Calculated properties

* Ti3SnO [No. 63]: PBEsol unit-cell volume (Z = 4) 290.7 Å³
* Cs3Cd2F7 [No. 139]: r2SCAN+rVV10 cell volume V 464.6 Å³, number of formula units Z 2